Computed values

BEEF-vdW run on Nb3Mo3CuAl [R3, #146] finished: cell volume V (hexagonal axes, Z = 3) = 388.4 Å³, volume per atom = 16.18 Å³
PBE+D3(BJ)+SOC run on Sn2CGe [P-4m2, #115] finished: cell volume V = 88.17 Å³, number of formula units Z = 1, volume per atom = 22.04 Å³